[PBEsol] HfZr2Al in I4/mmm, tetragonal: density of states within about 0.2 eV of the Fermi level = 0.830 states/eV per atom, mean Fermi velocity = 3.350 10⁵ m/s, shear modulus (Hill average) = 54.87 GPa, Young's modulus (Hill average) = 140.6 GPa, elastic constant C11 = 153.7 GPa, elastic constant C12 = 100.7 GPa
[HSE06] ZnCoO(PO4) in P-1, triclinic: calculated least direct gap = 3.08 eV
[r2SCAN] Na3Cd2AuO6 in C2/m, monoclinic: electron density of states mass = 2.6 m_e, effective density of conduction states at 300 K = 1e+20 per cm³, distance to the next conduction band = 0.32 eV, hole mass = 2.3 m_e, hole density of states mass = 3.6 m_e, effective density of valence states at 300 K = 1.7e+20 per cm³
[r²SCAN+rVV10] KSbSiS4 in P21/c, monoclinic: quadrupole coupling size (Sb) = 194 MHz, highest NQR line (Sb) = 58.1 MHz, field gradient Vzz (Si) = -2.02 ×10²¹ V/m², field gradient's asymmetry (Si) = 0.69
[PET-OMat-S (machine-learned potential)] Si5Ge6C in P3m1, trigonal, -0.75% uniaxial deformation along [0001]: volume = 20.3 Å³/atom
[r2SCAN] ScCu4Zn2 in I4/mmm, tetragonal: states at the Fermi level per eV per atom of its element (Sc 3d) = 1.26, states at the Fermi level per eV per atom of its element (Cu 3d) = 0.097, states at the Fermi level per eV per atom of its element (Zn 3d) = 0.010
[r²SCAN+rVV10 shifted to the HSE06 gap] MnW2Se2S4 in Pc, monoclinic: refractive index at 589 nm (perpendicular to the bc plane) = 3.25, refractive index at 589 nm (along b) = 4.65, refractive index at 589 nm (along c) = 4.94
[r2SCAN] NaLiTlF5 in C2/c, monoclinic: electrons per atom (filled shells, Tl 6s) = 0.6, band centre from the valence band top (filled shells, Tl 6s) = -4.40 eV, electrons per atom (filled shells, Tl 6p) = 0.5, band centre from the valence band top (filled shells, Tl 6p) = -2.26 eV, electrons per atom (filled shells, F 2p) = 5.7, band centre from the valence band top (filled shells, F 2p) = -1.28 eV
[r²SCAN+SOC] Sr4Ir2CdIn3 in Cm, monoclinic (remark: doubtful: it includes the strain energy of another functional's geometry): energy of mixing from Sr2IrCd2 and Sr2IrIn2 in the C2/m structure = 12.12 meV/atom
[r2SCAN] Ru3Rh in P-6m2, hexagonal: states at the Fermi level per eV per atom of its element (Ru 4d) = 0.69, states at the Fermi level per eV per atom of its element (Rh 4d) = 0.91
[HSE06] SrSnTeO6 in P312, trigonal, hydrogen at an interstitial site (remark: further charges may be stable): transition level above valence band (+1/-1) = 3.79 eV, transition level below conduction band (+1/-1) = 0.80 eV
[r2SCAN] DyFe3Te4 in C2/m: density = 6.98 g/cm³, states at Fermi level = 0.37 per eV per atom
[r2SCAN] BaPd2P2 in P4/mmm, (101) surface, ending in Pd over P and, on the other side, ending in P over BaPd: mean surface energy = 0.86 J/m², mean tensile surface stress averaged over directions = 0.9 N/m
[PBEsol] ZnZr4In5 in P4/mmm, tetragonal: density of states within about 0.2 eV of the Fermi level = 0.590 states/eV per atom
[r2SCAN] La2AlO4 in I4/mmm, tetragonal, (001) facet: surface energy = 0.96 J/m2
[r2SCAN] SrZr2F10 in C2/c, monoclinic: quadrupole coupling size (Zr) = 20.0 MHz, highest NQR line (Zr) = 5.87 MHz
[r2SCAN] LaRhIrAs2 in P4/nmm: log moment slope with log volume = 2.31, hydrostatic bulk modulus = 150 GPa
[HSE06] Sr7GeN6 in Pbcn, orthorhombic, lithium on the strontium site, crystallographic site 8d, x/a = 0.04, y/b = 0.24, z/c = 0.52: transition level above valence band (0/-1) = 0.52 eV, transition level below conduction band (0/-1) = 1.64 eV
[r2SCAN] YWN3 in Ama2, orthorhombic, 600 K: lattice thermal conductivity (a) = 5.1 W/(m K), lattice thermal conductivity (b) = 2.5 W/(m K), lattice thermal conductivity (c) = 1.9 W/(m K)
[HSE06] La2Mn2O7 in Fd-3m: calculated band gap = 2.04 eV
[r2SCAN] alpha″-Fe8N, (101) facet, terminated by half a plane of N, with 3 Fe beneath: tensile surface stress averaged over directions = 2.1 N/m
[r2SCAN] CaAu2Ga3 in C2/m, monoclinic: interband ε2 (0.5 eV) = 104, interband ε2 (0.75 eV) = 71, interband ε2 (1 eV) = 50, interband ε2 (1.25 eV) = 35, interband ε2 (1.5 eV) = 25, interband ε2 (2 eV) = 23
[r²SCAN+rVV10] Im-3m Mo(110) on Pnma YAlO3(001) (remark: this method failed a lab check: work of separation): work of separation = 2.10 J/m²
[r2SCAN] Lu2InSi2 in Pbam, orthorhombic: density = 8.45 g/cm³, cohesive energy = 4.72 eV/atom, states at Fermi level = 0.30 per eV per atom
[r2SCAN] Y6P2SeS3 in C2/m: colour CIELAB (L*) = 51, colour CIELAB (a*) = 51, colour CIELAB (b*) = 12, colour CIELAB (C*) = 52
[r²SCAN+U] Ca5Y7Al16Cr2Si2O48 in P1: energy above hull = 32 meV/atom, density = 4.18 g/cm³
[r2SCAN] LaMg2Ni9 in R-3m: density = 7.39 g/cm³, energy above competing phases = 8 meV/atom, cohesive energy = 4.28 eV/atom, states at Fermi level = 0.67 per eV per atom; vs expt.: density = 7.11 g/cm³
[HSE06] cubic rubidium sulfide: calculated least direct gap = 3.39 eV, calculated band gap with spin-orbit coupling = 2.97 eV
[r²SCAN+U] cobalt gallate in Imma, orthorhombic, 600 K: median free path (heat carriers) = 70 nm, median speed (heat carriers) = 3.8 km/s, median lifetime (heat carriers) = 15 ps
[r²SCAN+U] Sr4ScV3O12 in I4/mmm, tetragonal: energy above hull = 35 meV/atom, density = 5.19 g/cm³
[r2SCAN] LaPdZn2Si in I4mm, tetragonal: formation energy = -0.65 eV/atom
[HSE06] alumina in Pbcn, orthorhombic: calculated least direct gap = 7.50 eV, calculated band gap with spin-orbit coupling = 7.49 eV; vs expt.: Al2O3 (α (sapphire), R-3c): band gap = 8.8 eV; Al2O3 (α, R-3c): band gap = 8.8 eV (direct)